First-principles data

When Y2PdTe (R-3m) is calculated with SevenNet-0 (machine-learned potential), the min. optical phonon freq. at Γ (imag. as negative) is 89.53 1/cm.
When Sr2Cu2HgO2Se2 (I4/mmm) is calculated with hybrid DFT (HSE06), the min. optical phonon freq. at Γ (imag. as negative) is -84.82 1/cm.